Calculated properties

- In1 La4 N1 Sn1 in No. 63: r²SCAN absorption cross section per unit volume of a small sphere in water from 400 to 700 nm 19 μm²/μm³, absorption cross section per unit volume of a small sphere in water from 700 to 1350 nm 7.0 μm²/μm³
- amorphous Si81Zr10B9 oxynitride with 16% N: r2SCAN+rVV10 (remark: a learned potential made the glass) mean Z*_B 2.11 e, mean Z*_N -2.06 e, mean Z*_O -1.75 e, mean Z*_Si 3.25 e, mean Z*_Zr 4.24 e